We ran Boltzmann equation in r2SCAN on lutetium orthoaluminate [Pnma] (temperature: 300) and found that its average lattice thermal conductivity at room temperature (r2SCAN) is 11.2 W/mK, its lowest directional κ_L at room temperature (r2SCAN, phonon BTE) is 10.52 W/mK, its max-to-min anisotropy ratio of the phonon thermal conductivity at room temperature from r²SCAN BTE calculations is 1.12, its mean fractional phonon linewidth at room temperature from r²SCAN Boltzmann transport calculations is 1.4 % and its fractional contribution of intermode tunnelling to κ_ph at room temperature from the phonon Boltzmann equation in r2SCAN is 5 %. Measurements on it find a thermal conductivity of 11 W/(m K) (perovskite, single crystal, 298 K, undoped, approximate average of literature data).